r²SCAN+rVV10 gives AgCuI2Br6 [P-1] a magnetization M of 0.00 Bohr magnetons per atom.
r2SCAN gives BaRhAsO6 [P-31c, trigonal] a magnetization M of 0.22 Bohr magnetons per atom.
r2SCAN predicts that Mg2AlTi3S8 [R-3m] has a magnetization M of 0.21 Bohr magnetons per atom.
r2SCAN predicts that cubic BaZrO3 [Pm-3m] has a magnetization M of 0.00 Bohr magnetons per atom.
r2SCAN gives Nb5Tc3O23 [R3] a magnetization M of 0.00 Bohr magnetons per atom.
r2SCAN predicts that MgTi7O12 [C2/c, monoclinic] has a magnetization M of 0.29 Bohr magnetons per atom.
PBEsol predicts that PtPd3Ni4 [I4/mmm, tetragonal] (under biaxial strain of -1.5% in the (001) plane) has a magnetization M of 0.52 Bohr magnetons per atom.
r2SCAN gives MgFePd2 [P4/mmm, tetragonal] a magnetization M of 0.00 Bohr magnetons per atom.
r2SCAN predicts that Be2ZnP2 [P-4m2] has a magnetization M of 0.00 Bohr magnetons per atom.
r²SCAN+rVV10 predicts that CuPuBr6 [C2/m] has a magnetization M of 0.38 Bohr magnetons per atom.
r2SCAN gives Co2NiIr [I-4m2, tetragonal] a magnetization M of 1.40 Bohr magnetons per atom.
r²SCAN+rVV10 predicts that Pu4PCl5 [C2/m, monoclinic] has a magnetization M of 0.00 Bohr magnetons per atom.
SOGGA gives BaVNiAs2 [I-4m2, tetragonal] (magnetic configuration: parallel) a magnetization M of 0.20 Bohr magnetons per atom.
r2SCAN gives Be8B2Cl5F17 [Pmm2] a magnetization M of 0.00 Bohr magnetons per atom.
r2SCAN predicts that Au4ZrO4 [Immm] has a magnetization M of 0.00 Bohr magnetons per atom.
r²SCAN+rVV10 gives La4AuAsTe2 [P2/m, monoclinic] a magnetization M of 0.07 Bohr magnetons per atom.
r²SCAN+U predicts that SnV3O8 [P1, triclinic] has a magnetization M of 0.25 Bohr magnetons per atom.
r2SCAN predicts that La4CoSn [C2/m, monoclinic] (remark: the magnetic order is undecided) has a magnetization M of 0.05 Bohr magnetons per atom.
PBEsol predicts that the (010) surface plane of KMnF4 [P2_1/c, monoclinic] (t_film = 7.7 Å) has a magnetization M of 0.67 Bohr magnetons per atom.
r2SCAN predicts that BaCa6Mg2 [C2/m, monoclinic] has a magnetization M of 0.02 Bohr magnetons per atom.
r2SCAN predicts that Y2Cu2O5 [Pnma, orthorhombic] has a magnetization M of 0.00 Bohr magnetons per atom.
r2SCAN predicts that CoIrPt2Cu2 [C2/m] (1 + 1 superlattice) has a magnetization M of 0.47 Bohr magnetons per atom.
r2SCAN predicts that Mn2NiMoO6 [R3] (at 2 GPa) (remark: doubtful) has a magnetization M of 0.80 Bohr magnetons per atom.
r²SCAN+U predicts that SrMn(PO4)2 [C2/m, monoclinic] has a magnetization M of 0.00 Bohr magnetons per atom.